* ScMgZr2N in P4/mmm: DFT-r2SCAN unscreened free-carrier plasma energy ħω_p 3.76 eV, lowest-energy plasmon 13.80 eV, solar absorptance α_s (opaque) 48 %, visible light transmission (VLT) through a 10 nm film 26 %, spectral width of the indefinite-permittivity range 0.00 eV, avg. Im ε_inter for λ from 800 to 2500 nm 20
* Cu6ZrY in Pmm2: DFT-r2SCAN unscreened free-carrier plasma energy ħω_p 3.94 eV, minimum Drude plasma frequency over polarization directions 3.16 eV, lowest-energy plasmon 13.74 eV, Q_LSP (−ε′/ε″) at 633 nm 0.27, solar absorptance α_s (opaque) 38 %, visible light transmission (VLT) through a 10 nm film 31 %
* Pd4PtCu3 in Pmma: DFT-r2SCAN unscreened free-carrier plasma energy ħω_p 3.49 eV, minimum Drude plasma frequency over polarization directions 2.67 eV, Q_LSP (−ε′/ε″) at 633 nm 0.60, solar absorptance α_s (opaque) 30 %, visible light transmission (VLT) through a 10 nm film 23 %, spectral width of the indefinite-permittivity range 0.00 eV
* Ta3TiN4 in Pm-3m: DFT-r2SCAN unscreened free-carrier plasma energy ħω_p 10.35 eV, lowest-energy plasmon 4.00 eV, extent of the optically clear region above the plasmon energy 0.00 eV, Q_LSP (−ε′/ε″) at 633 nm 4.1, solar absorptance α_s (opaque) 9 %, visible light transmission (VLT) through a 10 nm film 35 %
* Sc2Rh5AlB2 in P4/mbm: DFT-r2SCAN unscreened free-carrier plasma energy ħω_p 2.60 eV, minimum Drude plasma frequency over polarization directions 2.09 eV, solar absorptance α_s (opaque) 49 %, visible light transmission (VLT) through a 10 nm film 25 %, avg. Im ε_inter for λ from 800 to 2500 nm 27
* Ga2Au2MgY in P-3m1: DFT-r2SCAN unscreened free-carrier plasma energy ħω_p 5.79 eV, minimum Drude plasma frequency over polarization directions 5.15 eV, lowest-energy plasmon 13.66 eV, Q_LSP (−ε′/ε″) at 633 nm 0.45, solar absorptance α_s (opaque) 38 %, visible light transmission (VLT) through a 10 nm film 41 %
* PdH in Fm-3m: DFT-r2SCAN unscreened free-carrier plasma energy ħω_p 6.76 eV, lowest-energy plasmon 16.34 eV, interband transition threshold 0.78 eV, Q_LSP (−ε′/ε″) at 633 nm 0.60, solar absorptance α_s (opaque) 37 %, visible light transmission (VLT) through a 10 nm film 43 %
* Pt2La2Ge in Immm: DFT-r2SCAN unscreened free-carrier plasma energy ħω_p 3.11 eV, minimum Drude plasma frequency over polarization directions 2.61 eV, lowest-energy plasmon 12.41 eV, solar absorptance α_s (opaque) 47 %, visible light transmission (VLT) through a 10 nm film 24 %, spectral width of the indefinite-permittivity range 0.00 eV
* Sn2GaAu3 in I4/mmm: DFT-r2SCAN unscreened free-carrier plasma energy ħω_p 9.20 eV, minimum Drude plasma frequency over polarization directions 9.02 eV, lowest-energy plasmon 10.46 eV, Q_LSP (−ε′/ε″) at 633 nm 1.2, solar absorptance α_s (opaque) 15 %, visible light transmission (VLT) through a 10 nm film 16 %
* Ba2Pd3Zn5 in Ibam: DFT-r2SCAN unscreened free-carrier plasma energy ħω_p 3.77 eV, minimum Drude plasma frequency over polarization directions 3.48 eV, lowest-energy plasmon 9.99 eV, Q_LSP (−ε′/ε″) at 633 nm 0.69, solar absorptance α_s (opaque) 34 %, visible light transmission (VLT) through a 10 nm film 32 %
* RhPdAs in F-43m: DFT-r2SCAN unscreened free-carrier plasma energy ħω_p 5.11 eV, lowest-energy plasmon 16.56 eV, Q_LSP (−ε′/ε″) at 633 nm 0.39, solar absorptance α_s (opaque) 44 %, visible light transmission (VLT) through a 10 nm film 39 %, avg. Im ε_inter for λ from 800 to 2500 nm 23
* CuPd3La2Sb4 in P-4m2: DFT-r2SCAN unscreened free-carrier plasma energy ħω_p 3.47 eV, minimum Drude plasma frequency over polarization directions 3.02 eV, lowest-energy plasmon 14.04 eV, solar absorptance α_s (opaque) 46 %, visible light transmission (VLT) through a 10 nm film 26 %, spectral width of the indefinite-permittivity range 0.00 eV
* DyPtGe in Pnma: DFT-r2SCAN unscreened free-carrier plasma energy ħω_p 4.12 eV, minimum Drude plasma frequency over polarization directions 3.65 eV, lowest-energy plasmon 16.24 eV, solar absorptance α_s (opaque) 50 %, visible light transmission (VLT) through a 10 nm film 34 %, spectral width of the indefinite-permittivity range 0.00 eV
* Al2Ru2Mg in P4/mbm: DFT-r2SCAN unscreened free-carrier plasma energy ħω_p 2.57 eV, minimum Drude plasma frequency over polarization directions 2.20 eV, lowest-energy plasmon 19.03 eV, Q_LSP (−ε′/ε″) at 633 nm 0.05, solar absorptance α_s (opaque) 48 %, visible light transmission (VLT) through a 10 nm film 36 %
* AsTe2 in Pnma: r2SCAN+rVV10 unscreened free-carrier plasma energy ħω_p 5.88 eV, minimum Drude plasma frequency over polarization directions 0.82 eV, lowest-energy plasmon 6.91 eV, solar absorptance α_s (opaque) 39 %, visible light transmission (VLT) through a 10 nm film 30 %, spectral width of the indefinite-permittivity range 1.43 eV
* Sn2TaTi5 in P-4m2: DFT-r2SCAN unscreened free-carrier plasma energy ħω_p 2.78 eV, minimum Drude plasma frequency over polarization directions 2.70 eV, lowest-energy plasmon 17.11 eV, Q_LSP (−ε′/ε″) at 633 nm 0.03, solar absorptance α_s (opaque) 43 %, visible light transmission (VLT) through a 10 nm film 23 %